First-principles data

| formula | symmetry | theory | result |
|---|---|---|---|
| Ta5Hf3 | P4/mmm | PET-OMAD-S (machine-learned potential) | unit-cell volume (Z = 1) 151.7 Å³ |
| HfZr4O10 | I4/mmm | SevenNet-l3i5+D3(BJ) (machine-learned potential) | unit-cell volume 333.1 Å³; number of atoms in the cell 30 |